Computed values

Calculations on a (121)-oriented surface of ZnY₂S₄ (space group Pnma) (terminated by a half layer of S over S, a half layer of S and S) with r²SCAN yield an outward relaxation of surface S atoms relative to the slab center of -0.08 angstrom.

With r²SCAN+rVV10, we obtain for a (10-1)-oriented surface of C₁₆H₆O₈Zn₂ (space group C2/c) (terminated by O over CO and H) an outward relaxation of surface O atoms relative to the slab center of -0.28 angstrom.

With r²SCAN, we obtain for a (0001)-oriented surface of Cr₃NiAg₂Se₈ (space group R-3m) (terminated by a half layer of Ni over Ag) an outward relaxation of surface Ni atoms relative to the slab center of -1.80 angstrom.

With r²SCAN, we obtain for the (001) surface of SrRuO3 (space group Pnma) (ending in 2 O over O) an outward relaxation of surface O atoms relative to the slab center of -0.19 angstrom.

Calculations on the (001) surface of CaY2Cu3 (space group P4/mmm) (ending in half a plane of Ca over Cu) with r²SCAN yield an outward relaxation of surface Ca atoms relative to the slab center of -0.33 angstrom.

Calculations on a (010)-oriented surface of TiBa₂Se₄ (space group P2₁/m) (terminated by Se over Ba₂TiSe₂) with r²SCAN+rVV10 yield an outward relaxation of surface Se atoms relative to the slab center of -0.08 angstrom.

Calculations on the (131) surface of Ti6C3N2 (space group C2/m) (ending in Ti6C3N2 over Ti6C3N2) with r²SCAN yield an outward relaxation of surface C atoms relative to the slab center of 0.04 angstrom and an outward relaxation of surface N atoms relative to the slab center of 0.05 angstrom.

With r²SCAN, we obtain for a (20-1)-oriented surface of Ir₃BiBa₂O₁₂ (space group C2/m) (terminated by a half layer of Bi over Ba) an outward relaxation of surface Bi atoms relative to the slab center of -0.24 angstrom.